hexagonal Al1 Hf2 Mn3 (P63/mmc); r²SCAN; ratio of absorption cross-section to particle volume for a small sphere suspended in water at wavelengths of 400 to 700 nm: 15 μm²/μm³; ratio of absorption cross-section to particle volume for a small sphere suspended in water at wavelengths of 700 to 1350 nm: 4.4 μm²/μm³
monoclinic Cs1 Cu2 Rb1 Se4 Zr1 (P2); r2SCAN+rVV10; energy separation ΔE to the next valence band: 0.10 eV